Within r2SCAN, AgPd₄V [Pmmm, #47] is found to have a relative change in magnetic moment per unit volumetric strain, (dM/M)/(dV/V) of 2.12 and a bulk modulus under hydrostatic loading of 163 GPa.